First-principles data

r2SCAN+U+rVV10 run on copper(I) perrhenate (CuReO4) [#62] finished: total magnetic moment per formula unit = 0.00 μB
r2SCAN+U run on Mn5O8 [#166] finished: magnetic moment = 0.00 μB per formula unit
r2SCAN run on La2RhAu [Amm2] finished: net moment per formula unit = 0.00 μB
r2SCAN run on Cu5O4F [#15] finished: total spin moment per formula unit = 0.00 μB